{"compound": "SbSe2", "space_group": "#12", "system": "ultrathin sheet, 1L nanosheet", "method": "rMGGAC", "valence band maximum below the vacuum level [eV]": 5.45}
{"compound": "(001)-oriented MoO7SeZn2 surface", "space_group": "#4", "system": "outermost layer ZnO, subsurface O, from the bulk band edges", "method": "hybrid DFT (HSE06)", "valence band maximum below the vacuum level [eV]": 8.70}
{"compound": "(110)-oriented barium metaniobate surface", "space_group": "#20", "system": "outermost layer NbO2, subsurface BaNbO3, from the bulk band edges", "method": "DFT (r2SCAN)", "valence band maximum below the vacuum level [eV]": 8.15}
{"compound": "(101)-oriented As2InO8Sc surface", "space_group": "#119", "system": "outermost layer Sc, subsurface 2 O, from the bulk band edges", "method": "DFT (r2SCAN)", "valence band maximum below the vacuum level [eV]": 7.06}
{"compound": "(010)-oriented CrH16C8O2Br2 surface", "space_group": "#2", "system": "outermost layer a half layer of H, subsurface a half layer of H and HC, from the bulk band edges", "method": "hybrid DFT (HSE06)", "valence band maximum below the vacuum level [eV]": 4.48}
{"compound": "(010)-oriented Ag2S4SiZn surface", "space_group": "#7", "system": "outermost layer S, subsurface AgZnS, from the bulk band edges", "method": "hybrid DFT (HSE06)", "valence band maximum below the vacuum level [eV]": 6.68}
{"compound": "(001)-oriented BiO3Y surface", "space_group": "#62", "system": "outermost layer 2 O, subsurface O, from the bulk band edges", "method": "DFT (r2SCAN)", "valence band maximum below the vacuum level [eV]": 4.88}
{"compound": "(100)-oriented Cd3S2Se surface", "space_group": "#43", "system": "outermost layer Cd3S2Se, subsurface Cd3S2Se, from the bulk band edges", "method": "hybrid DFT (HSE06)", "valence band maximum below the vacuum level [eV]": 6.52}
{"compound": "Cs2LiIrBr6", "space_group": "P-3m1", "system": "(11-20) surface, 14.9 Å film", "method": "DFT (r2SCAN)", "valence band maximum below the vacuum level [eV]": 5.44}
{"compound": "(102)-oriented HgMgS4Zn2 surface", "space_group": "#121", "system": "outermost layer HgMgS4Zn2, subsurface HgMgS4Zn2, from the bulk band edges", "method": "DFT (r2SCAN)", "valence band maximum below the vacuum level [eV]": 6.28}
{"compound": "(010)-oriented double perovskite O6SbSr2Tm surface", "system": "outermost layer O, subsurface O and SrO, from the bulk band edges", "method": "DFT (r2SCAN)", "remark": "4f levels left out", "valence band maximum below the vacuum level [eV]": 6.71}
{"compound": "Mg2CdZnSe4", "space_group": "Cm", "system": "(010) surface, 8.3 Å film", "method": "r²SCAN+D3(BJ)", "valence band maximum below the vacuum level [eV]": 6.32}
{"compound": "(100)-oriented O11Zr6 surface", "space_group": "#25", "system": "outermost layer ZrO2 (out of Zr3O6), subsurface Zr3O5, from the bulk band edges", "method": "hybrid DFT (HSE06)", "valence band maximum below the vacuum level [eV]": 3.40}
{"compound": "(001)-oriented CaCoO7P2 surface", "space_group": "#2", "system": "outermost layer O, subsurface O and CaP, from the bulk band edges", "method": "r²SCAN+U", "valence band maximum below the vacuum level [eV]": 7.89}
{"compound": "Na2MoO4", "space_group": "Fddd", "system": "(010) surface", "method": "DFT (r2SCAN)", "valence band maximum below the vacuum level [eV]": 7.29}
{"compound": "(010)-oriented Ca6SeTe5 surface", "space_group": "#12", "system": "outermost layer Ca2Te2, subsurface Ca2TeSe, from the bulk band edges", "method": "hybrid DFT (HSE06)", "valence band maximum below the vacuum level [eV]": 5.23}